Simulation summary

Task: estimate the r²SCAN+rVV10 result for P5Rb3S18Zr2 in Cc, No. 9.
Answer: electron density-of-states effective mass 5.4 m_e, effective density of states in the conduction band at 300 K 3.2e+20 cm^-3, E_CB2 − E_CB1 0.00 eV, mh* 7.1 m_e, m*_DOS,h 6.3 m_e and effective DOS Nv (T = 300 K) 3.9e+20 cm^-3

Q: What does r²SCAN with HSE06 band edges give for V_N in Al5C3N in P6_3mc, No. 186 (under the most favorable growth conditions for the defect) (remark: further charges may be stable)?
A: The formation energy E_f of the defect with charge +1 for a Fermi level at the top of the valence band is 0.43 eV.

Task: estimate the HSE06+D3 result for Al2I6Sn in R3, No. 146.
Answer: mean atomic volume 43 Å³ per atom

Q: What does hybrid DFT (HSE06) give for TlRuO4Cl in C2/m?
A: The calculated band gap Eg is 1.4 eV.

Task: estimate the r²SCAN+rVV10 result for MnNiTe4 in P2/m, No. 10.
Answer: EFG Vzz (Ni) 0.62 ×10²¹ V/m², EFG asymmetry (Ni) 0.19, magnitude of the Ni quadrupole coupling constant 2.41 MHz, highest-frequency Ni NQR line 1.21 MHz, EFG Vzz (Mn) -1.08 ×10²¹ V/m² and EFG asymmetry (Mn) 0.80

Q: What does DFT (r2SCAN) give for Na2LiRhCl6 in R3?
A: The calculated band gap Eg is 2.3 eV.

Task: estimate the DFT (r2SCAN) result for CKN3O2 in P2_1/c, No. 14.
Answer: pressure derivative of the band gap -25.9 meV/GPa, calculated derivative of the band gap with respect to ln V 0.40 eV, calculated dE_g^dir/d ln V 0.40 eV and hydrostatic bulk modulus 15.4 GPa

Task: estimate the DFT (r2SCAN) result for Ca2MoO6Zn in R3, No. 146.
Answer: mean phonon frequency ⟨ω⟩ for Ca atoms 202 cm-1, mean phonon frequency ⟨ω⟩ for Zn atoms 173 cm-1, mean phonon frequency ⟨ω⟩ for Mo atoms 264 cm-1 and mean phonon frequency ⟨ω⟩ for O atoms 412 cm-1

Q: What does GW (G₀W₀@HSE06) give for inverse spinel O4SnZn2 in Imma, No. 74 (start: HSE06)?
A: The calculated band gap Eg is 3.7 eV.

Q: What does DFT (r2SCAN) give for GePtZr in F-43m, No. 216?
A: The NLO coefficient d_powder is 93.4 pm/V, the maximum SHG coefficient d for parallel pump and harmonic polarizations is 128 pm/V, the refractive index (RI) is 3.98 and the Miller's rule coefficient Δ is 0.029 pm/V.

Q: What does r²SCAN+rVV10 give for a neutral K vacancy in KAlH4P4O14 in P-1 (K-rich)?
A: The unrelaxed E_form is 6.73 eV and the total magnetic moment change ΔM is 1 μB.

Task: estimate the DFT (r2SCAN) result for AuNiPd14 in Amm2, No. 38.
Answer: magnetic moment on the nickel atom 1.28 μB and magnetic moment on the gold atom 0.06 μB

Q: What does DFT (r2SCAN) give for Cu4La3Rh2 in C2/m, No. 12?
A: The imaginary part of the dielectric constant due to interband transitions at 0.5 eV is 65, the imaginary part of the dielectric constant due to interband transitions at 0.75 eV is 38, the imaginary part of the dielectric constant due to interband transitions at 1 eV is 29, the imaginary part of the dielectric constant due to interband transitions at 1.25 eV is 21, the imaginary part of the dielectric constant due to interband transitions at 1.5 eV is 21 and the imaginary part of the dielectric constant due to interband transitions at 2 eV is 24.

Q: What does DFT (r2SCAN) give for AgPd5Te in P4/mmm, No. 123?
A: The ΔHf is -0.2 eV atom⁻¹.

Q: What does r²SCANh give for O8Sn3Zn2 in C2/m, No. 12 (remark: without LO-TO splitting)?
A: The highest phonon wavenumber at q = 0 (without LO–TO splitting) is 666 cm-1.

Task: estimate the r²SCAN+U result for CaIn2NiO5 in Cmcm, No. 63.
Answer: ΔHf -1.9 eV atom⁻¹